With r²SCAN, we obtain for the (201) surface of MnNi6Zn in P4/mmm a DFT-r2SCAN OH adsorption energy of -0.81 eV.